Computed values

At the r2SCAN+rVV10, from the Fermi surface level, LiCu2P2 in I4/mmm shows a mean free-carrier plasma frequency ω_pl of 4.92 eV.

At the r2SCAN+rVV10, from the Fermi surface level, Ba3Pt2Bi2I in P63/mmc, No. 194 shows a mean free-carrier plasma frequency ω_pl of 2.50 eV.

According to r2SCAN, from the Fermi surface, Sc2B3 in R-3m, No. 166 has a mean free-carrier plasma frequency ω_pl of 4.28 eV.

At the r2SCAN+rVV10, from the Fermi surface level, LiCuTe2 in Pmm2, No. 25 shows a mean free-carrier plasma frequency ω_pl of 5.04 eV.